Simulation summary

We ran r2SCAN on Co$_5$B$_{16}$ (Pmma) and found that its plasma frequency is 2.39 eV, its rms Fermi velocity is 2.75 ×10⁵ m/s, its resistivity times mean free path is 25.2 ×10⁻¹⁶ Ω m², its lowest plasma frequency is 2.15 eV, its highest plasma frequency is 2.52 eV and its resistivity times mean free path along best axis is 23.6 ×10⁻¹⁶ Ω m².